Computed values

1. monoclinic MnScSe₃ [C2/m]: r²SCAN electric field gradient (EFG) Vzz at manganese nuclei -1.21 ×10²¹ V/m², Mn quadrupolar asymmetry parameter ηQ 0.73, absolute value of the nuclear quadrupole coupling constant of manganese 9.66 MHz, highest pure quadrupole resonance frequency of manganese 2.67 MHz, electric field gradient (EFG) Vzz at scandium nuclei -0.62 ×10²¹ V/m², Sc quadrupolar asymmetry parameter ηQ 0.24
2. tetragonal Co₂Ni₉Ir [P4/mmm]: r²SCAN electric field gradient (EFG) Vzz at cobalt nuclei 5.22 ×10²¹ V/m², Co quadrupolar asymmetry parameter ηQ 0.00, absolute value of the nuclear quadrupole coupling constant of cobalt 53.1 MHz, highest pure quadrupole resonance frequency of cobalt 11.4 MHz
3. hexagonal YPO₄ [P6₂22]: r²SCAN electric field gradient (EFG) Vzz at yttrium nuclei -10.0 ×10²¹ V/m², Y quadrupolar asymmetry parameter ηQ 0.37, electric field gradient (EFG) Vzz at phosphorus nuclei -0.55 ×10²¹ V/m², P quadrupolar asymmetry parameter ηQ 0.53, electric field gradient (EFG) Vzz at oxygen nuclei 7.39 ×10²¹ V/m², O quadrupolar asymmetry parameter ηQ 0.36
4. trigonal Ti₃SBr₇ [P3m1]: r2SCAN+U+rVV10 electric field gradient (EFG) Vzz at titanium nuclei 8.66 ×10²¹ V/m², Ti quadrupolar asymmetry parameter ηQ 0.18, absolute value of the nuclear quadrupole coupling constant of titanium 51.7 MHz, highest pure quadrupole resonance frequency of titanium 11.0 MHz, electric field gradient (EFG) Vzz at sulfur nuclei 1.06 ×10²¹ V/m², S quadrupolar asymmetry parameter ηQ 0.00
5. orthorhombic CaY₂O₄ [Cmcm]: r²SCAN electric field gradient (EFG) Vzz at calcium nuclei 3.82 ×10²¹ V/m², Ca quadrupolar asymmetry parameter ηQ 0.63, absolute value of the nuclear quadrupole coupling constant of calcium 3.76 MHz, highest pure quadrupole resonance frequency of calcium 0.773 MHz, electric field gradient (EFG) Vzz at yttrium nuclei -6.15 ×10²¹ V/m², Y quadrupolar asymmetry parameter ηQ 0.71
6. orthorhombic Cs₂RbPuO₅ [Immm]: r2SCAN+U electric field gradient (EFG) Vzz at cesium nuclei -15.4 ×10²¹ V/m², Cs quadrupolar asymmetry parameter ηQ 0.01, absolute value of the nuclear quadrupole coupling constant of cesium 1.27 MHz, highest pure quadrupole resonance frequency of cesium 0.273 MHz, electric field gradient (EFG) Vzz at rubidium nuclei 7.93 ×10²¹ V/m², Rb quadrupolar asymmetry parameter ηQ 0.24
7. triclinic Ag₂AsTeS₄ [P1]: r2SCAN+rVV10 electric field gradient (EFG) Vzz at arsenic nuclei -20.5 ×10²¹ V/m², As quadrupolar asymmetry parameter ηQ 0.50, absolute value of the nuclear quadrupole coupling constant of arsenic 154 MHz, highest pure quadrupole resonance frequency of arsenic 80.2 MHz, electric field gradient (EFG) Vzz at tellurium nuclei -61.5 ×10²¹ V/m², Te quadrupolar asymmetry parameter ηQ 0.55
8. monoclinic Ba₂CaCuFe₂F₁₄ [C2/c]: r2SCAN+U electric field gradient (EFG) Vzz at barium nuclei 5.26 ×10²¹ V/m², Ba quadrupolar asymmetry parameter ηQ 0.49, absolute value of the nuclear quadrupole coupling constant of barium 30.0 MHz, highest pure quadrupole resonance frequency of barium 15.6 MHz, electric field gradient (EFG) Vzz at calcium nuclei 2.41 ×10²¹ V/m², Ca quadrupolar asymmetry parameter ηQ 0.71